| crystal | space group | method | result |
|---|---|---|---|
| orthorhombic Zn2PtMgSr | Imm2 | r2SCAN | elastic constant (C44) 30.4 GPa; elastic constant (C55) 27.8 GPa; elastic constant (C66) 24.4 GPa |
| BiNiO(AsO4) | P-1 | r²SCAN+U | elastic constant (C24) 4.2 GPa; elastic constant (C25) 3.4 GPa; elastic constant (C26) 2.5 GPa; elastic constant (C34) 6.3 GPa; elastic constant (C35) -16.6 GPa; elastic constant (C36) 13.0 GPa |